Formula	Space group	Theory	Result
rhombohedral thallium yttrium telluride TlYTe$_2$	R$\bar{3}$m	LDA	unit cell volume (hexagonal axes, 12 atoms) 382.1 Å³
MgAgGa	P-6m2	r2SCAN	unit cell volume (Z = 1) 54.12 Å³
triclinic Br5 Cl1 Cs2 Ga2	P1	PBEsol	unit cell volume 377.1 Å³; number of atoms in the cell 10
rhombohedral Sc-Ag-Hg-Al compound Sc$_4$Ag$_2$HgAl	R$\bar{3}$m	r2SCAN	unit cell volume (hexagonal axes, Z = 3) 486.5 Å³
Ca2OsBiO6	R-3	SevenNet-0 (machine-learned potential)	unit cell volume (hexagonal axes) 424.9 Å³; number of formula units Z 3
cubic As3 Ga4 Sb1	P$\bar{4}$3m	GFN1-xTB (tight binding)	unit cell volume 202.8 Å³; number of atoms in the cell 8
tetragonal Ir-Cu-Al compound Ir$_2$CuAl	P4mm	HISS	unit cell volume (4 atoms) 52.01 Å³
hexagonal Ge1 Hf2 N1	P6$_3$/mmc	r2SCAN	unit cell volume 121.4 Å³; number of atoms in the cell 8
trigonal Mg2 S3 Se1 Zn2	P3m1	SevenNet-0 (machine-learned potential)	unit cell volume 180.3 Å³; number of formula units Z 1; volume per atom 22.54 Å³
orthorhombic lithium tin fluoride Li$_2$SnF$_6$	Fddd	r2SCAN	unit cell volume 872.6 Å³; number of atoms in the cell 72; volume per atom 12.12 Å³
hexagonal Hf-Be compound HfBe$_2$	P6/mmm	r2SCAN	unit cell volume (Z = 1) 39.15 Å³
RuNi	P-3m1	MS-B86bl	unit cell volume 48.73 Å³; number of formula units Z 2